DFT results

GaAgLa2 [P4/mmm]
functional: DFT-r2SCAN
mean Bader charge on lanthanum atoms: 1.23 e
mean Bader charge on silver atoms: -1.14 e
mean Bader charge on gallium atoms: -1.32 e

IrO2F [Cc]
functional: DFT-r2SCAN
mean Bader charge on iridium atoms: 2.17 e
mean Bader charge on oxygen atoms: -0.77 e
mean Bader charge on fluorine atoms: -0.63 e

Ba4ZrTi3O12 [I4mm], Zr 3d core level, reference: zirconium, in space group 194
functional: DFT-r2SCAN
binding energy relative to the valence band maximum: 179.34 eV
XPS binding energy shift: 0.54 eV
initial-state shift: -1.44 eV
relaxation contribution to the binding energy shift: 1.98 eV

FeNaP2O8 [P-1]
functional: r2SCAN+U
valence-band hole effective mass at an angle of 16° to the reciprocal axis a*: 2.3 m0
hole effective mass at 11° from [1−1−1]: 2.7 m0
hole effective mass at 8° from [01−1]: 9.0 m0

Y3TaO7 [C2221]
functional: DFT-r2SCAN
electron effective mass along c: 0.83 m0
me* along b: 2.3 m0
electron mass parallel to the a-axis: 3.8 m0

Co4As4SeS3 [R3]
functional: GW (G₀W₀@HSE06)
calculated band gap: 2.2 eV

I-42d CdSnAs2(110) on I-42d CuGaTe2(110)
functional: r2SCAN+rVV10
remark: not checked against measurements
hole barrier from CdSnAs2 into CuGaTe2: -0.41 eV
electron barrier from CuGaTe2 into CdSnAs2: -1.01 eV

Cu7S3Cl4 [I-4m2]
functional: DFT-r2SCAN
smallest principal plasma frequency ħω_p: 1.06 eV
Ep,mid/Ep,max of the three principal plasma energies: 1
α_sol (flat surface): 65 %
plasmonic figure of merit −ε′/ε″ at 555 nm: 0.00
reflectivity R(λ = 555 nm): 13 %